Computed values

According to DFT-r2SCAN, MgNiPtGa (I-4m2) has a reflectance trough wavelength of 490 nm and a dip reflectivity R_dip of 49 %. According to DFT-r2SCAN, Ta2Hf2C3 (#12) has a single-crystal elastic constant C44 of 129 GPa, a single-crystal elastic constant C55 of 130 GPa, a single-crystal elastic constant C66 of 152 GPa, a single-crystal elastic constant C15 of -3.3 GPa, a single-crystal elastic constant C25 of -25.2 GPa and a single-crystal elastic constant C35 of 25.2 GPa.